Computed values

Within r2SCAN, Ti2MgO5 [Cmcm] is found to have a C44 of 26.4 GPa, a C55 of 93.9 GPa and a C66 of 14.4 GPa.